DFT results

PbCr4S8 (C2/m) by r²SCAN -> ΔE_hull 45 meV/atom, crystal binding energy relative to isolated atoms 3.97 eV per atom, density of states at the Fermi level 0.26 per eV per atom, unenhanced Sommerfeld coefficient γ 7.9 mJ/(mol K²), ρ 3.97 g/cm^3, SOC-corrected formation energy -0.841 eV per atom
BaSrNi4Sn2 (P-6m2) by r²SCAN -> ΔE_hull 102 meV/atom, crystal binding energy relative to isolated atoms 3.93 eV per atom, density of states at the Fermi level 0.66 per eV per atom, unenhanced Sommerfeld coefficient γ 12.56 mJ/(mol K²), ρ 6.46 g/cm^3, SOC-corrected formation energy -0.309 eV per atom
Ba2Au7Ga2 (C2/m) by r²SCAN -> ΔE_hull 85 meV/atom, crystal binding energy relative to isolated atoms 3.57 eV per atom, density of states at the Fermi level 0.31 per eV per atom, unenhanced Sommerfeld coefficient γ 7.9 mJ/(mol K²), ρ 10.99 g/cm^3, SOC-corrected formation energy -0.501 eV per atom
Mn5Ga3Ge2 (Cmcm) by r²SCAN -> ΔE_hull 86 meV/atom, crystal binding energy relative to isolated atoms 3.36 eV per atom, density of states at the Fermi level 0.63 per eV per atom, unenhanced Sommerfeld coefficient γ 14.8 mJ/(mol K²), ρ 6.84 g/cm^3